Simulation summary

Q: What does r²SCAN give for Ba3Zn8In3 (space group Immm)?
A: The states at the Fermi level is 0.58 per eV per atom.